Calculated properties

Within Boltzmann equation in r²SCAN, with Th's mass set to 47.9, thorium titanate in C2/c (temperature: 300, mass of: Th, mass: 47.9) is found to have a r2SCAN Boltzmann-transport lattice thermal conductivity κ_lat at 300 K, averaged over x, y and z, with the mass of one element artificially changed of 4.70 W/(m K), a lattice thermal conductivity along the most conductive direction at 300 K (BTE, r2SCAN, atomic mass of one element changed) of 6.16 W/(m K), a κ_lat along the lowest-conductivity axis (T = 300 K, BTE, r²SCAN, mass of one atomic species changed) of 3.65 W/(m K), a lattice thermal conductivity anisotropy κ_max/κ_min at 300 K with one element's mass changed (BTE, r2SCAN) of 1.69, a r2SCAN BTE isotope-pure κph at T = 300 K, averaged over directions, with one element assigned a different mass of 4.71 W/(m K) and a mean fractional linewidth ⟨Γ/ω⟩ at T = 300 K from the phonon BTE (r2SCAN, one element assigned a different mass) of 2.97 %.
Within Boltzmann equation in r²SCAN, with Se's mass set to 16, the lanthanum thorium selenide La2ThSe5 in Pnma (temperature: 300, mass of: Se, mass: 16.0) is found to have a r2SCAN Boltzmann-transport lattice thermal conductivity κ_lat at 300 K, averaged over x, y and z, with the mass of one element artificially changed of 2.70 W/(m K), a lattice thermal conductivity along the most conductive direction at 300 K (BTE, r2SCAN, atomic mass of one element changed) of 3.03 W/(m K), a κ_lat along the lowest-conductivity axis (T = 300 K, BTE, r²SCAN, mass of one atomic species changed) of 2.28 W/(m K), a lattice thermal conductivity anisotropy κ_max/κ_min at 300 K with one element's mass changed (BTE, r2SCAN) of 1.33, a r2SCAN BTE isotope-pure κph at T = 300 K, averaged over directions, with one element assigned a different mass of 2.71 W/(m K) and a mean fractional linewidth ⟨Γ/ω⟩ at T = 300 K from the phonon BTE (r2SCAN, one element assigned a different mass) of 2.33 %.